Formula & Space group & Method & Result \\
\hline
barium cobalt titanium oxide (Ba2CoTiO6) & No. 12 & r²SCAN+U & mean Ba Bader volume 21.8 Å^3; mean Co Bader volume 7.0 Å^3; mean Ti Bader volume 6.8 Å^3; mean O Bader volume 12.7 Å^3 \\
CaPtP & P213 & r²SCAN & mean Ca Bader volume 13.8 Å^3; mean Pt Bader volume 26.9 Å^3; mean P Bader volume 19.7 Å^3 \\